{"formula": "Eu2Au6Al3", "sg": "No. 167", "xc": "r²SCAN", "cell volume (hexagonal axes) [Å³]": 1329, "number of formula units Z": 6}
{"formula": "LiCuAl2Se4", "sg": "No. 121", "xc": "OFR2", "unit cell volume [Å³]": 347.8, "number of atoms in the cell": 16, "volume per atom [Å³]": 21.73}
{"formula": "MoReS4", "sg": "No. 51", "xc": "PBE+D3(BJ)", "unit-cell volume (12 atoms) [Å³]": 204.2}
{"formula": "SnSi5C6", "sg": "No. 156", "xc": "r²SCAN", "unit cell volume [Å³]": 134.8, "number of atoms in the cell": 12}
{"formula": "Mg3ZnIn3", "sg": "No. 65", "xc": "r²SCAN", "cell volume V (Z = 4) [Å³]": 621.9}
{"formula": "Th4Ge3", "sg": "No. 220", "xc": "r²SCAN", "unit cell volume (Z = 4) [Å³]": 756.6, "volume per atom [Å³]": 27.02}
{"formula": "Mg2Si2Sb3P", "sg": "No. 5", "xc": "r²SCANh", "conventional cell volume [Å³]": 437.3, "number of formula units Z": 2}
{"formula": "Sr2Te5", "sg": "No. 63", "xc": "r²SCAN+rVV10", "unit cell volume [Å³]": 931.0, "number of atoms in the cell": 28}
{"formula": "RhPt5", "sg": "No. 65", "xc": "PET-MAD-S 1.6 (machine-learned potential)", "volume of the conventional unit cell [Å³]": 181.5, "number of atoms in the cell": 12}
{"formula": "Pd5CdAs", "sg": "No. 123", "xc": "r²SCAN", "cell volume V [Å³]": 113.0, "number of atoms in the cell": 7}
{"formula": "SiGe", "sg": "No. 156", "xc": "GFN1-xTB (tight binding)", "unit cell volume [Å³]": 370.1, "number of atoms in the cell": 16}
{"formula": "Tl3SbBr6", "sg": "No. 225", "xc": "GGA-PBEsol", "conventional cell volume [Å³]": 1525, "number of formula units Z": 4}
{"formula": "chalcopyrite silver thioaluminate", "sg": "No. 122", "xc": "SevenNet-l3i5+D3(BJ) (machine-learned potential)", "cell volume V [Å³]": 334.4, "number of atoms in the cell": 16}
{"formula": "CuAu-I ordered InGaAs2", "sg": "No. 115", "xc": "PET-MAD-S 1.6 (machine-learned potential)", "cell volume V [Å³]": 102.3, "number of formula units Z": 1}
{"formula": "LiCdI3", "sg": "C2/m", "xc": "PET-MAD-S 1.6+D3(BJ) (machine-learned potential)", "unit cell volume [Å³]": 727.2, "number of atoms in the cell": 20}
{"formula": "TiNbGe", "sg": "No. 139", "xc": "r²SCAN", "cell volume V (12 atoms) [Å³]": 203.4}
{"formula": "Bi2Mg8Te5", "sg": "I-4m2", "xc": "r²SCAN+rVV10", "cell volume V (30 atoms) [Å³]": 974.7}
{"formula": "Pb4Lu2O7", "sg": "No. 111", "xc": "r²SCAN", "unit cell volume [Å³]": 487.2, "number of formula units Z": 2}
{"formula": "Co8NiSi4B2", "sg": "I-42m", "xc": "r²SCAN", "unit cell volume (30 atoms) [Å³]": 300.6}
{"formula": "Co5Cu2", "sg": "No. 12", "xc": "GGA-PBEsol", "cell volume [Å³]": 148.9, "number of atoms in the cell": 14}
{"formula": "dihafnium nitride", "sg": "No. 58", "xc": "r²SCAN", "cell volume V [Å³]": 91.68, "number of atoms in the cell": 6}
{"formula": "Ni6MoO12", "sg": "No. 148", "xc": "PBE+U", "unit-cell volume (hexagonal axes) [Å³]": 580.8, "number of formula units Z": 3}
{"formula": "Zn2SeS", "sg": "P-4m2", "xc": "HSE06", "volume of the conventional unit cell [Å³]": 86.04, "number of atoms in the cell": 4, "volume per atom [Å³]": 21.51}
{"formula": "Sc2AgP2O", "sg": "C2/m", "xc": "r²SCAN+D3(BJ)-ATM", "unit-cell volume (24 atoms) [Å³]": 385.5}
{"formula": "Cu2Mg(PO4)2", "sg": "No. 1", "xc": "r²SCAN+U", "conventional cell volume [Å³]": 142.0, "number of atoms in the cell": 13}
{"formula": "Sc2Ti3O9", "sg": "No. 167", "xc": "HSE06", "volume of the conventional unit cell (hexagonal axes, 84 atoms) [Å³]": 1038}
{"formula": "LiCa3RuO6", "sg": "No. 167", "xc": "r²SCAN", "unit cell volume (hexagonal axes) [Å³]": 786.7, "number of formula units Z": 6}
{"formula": "TaIrGe", "sg": "F-43m", "xc": "r²SCAN+SOC", "unit cell volume (12 atoms) [Å³]": 214.0}
{"formula": "Pt4S5Se3", "sg": "No. 6", "xc": "GFN1-xTB (tight binding)", "remark": "doubtful: it relaxed to a cell whose proportions differ from the given one's by over 8%", "unit-cell volume (12 atoms) [Å³]": 220.3, "volume per atom [Å³]": 18.36}
{"formula": "Ni3SnTe4", "sg": "No. 164", "xc": "r²SCAN+rVV10", "volume of the conventional unit cell [Å³]": 171.4, "number of atoms in the cell": 8}
{"formula": "CoGaAl2", "sg": "C2/m", "xc": "r²SCAN", "unit-cell volume (Z = 8) [Å³]": 457.3}
{"formula": "In5NP3As", "sg": "No. 160", "xc": "GFN1-xTB (tight binding)", "unit-cell volume (hexagonal axes) [Å³]": 745.3, "number of formula units Z": 3, "volume per atom [Å³]": 24.84}